* Ag2Al2STeSe2 (space group C2, no. 5): DFT-PBEsol lowest optical phonon at the zone centre (negative if imaginary) 27.16 cm⁻¹